| Formula | Symmetry | Case | Method | Remark | Energy of H2's fragments side by side by a learned potential, which relaxed the structures [eV] |
|---|---|---|---|---|---|
| monoclinic As1 Co4 Ge3 | Pm | (011) surface | PET-MAD, on structures that it relaxed and DFT didn't | on the GeAs side of (011), next to Co and Ge | -0.25 |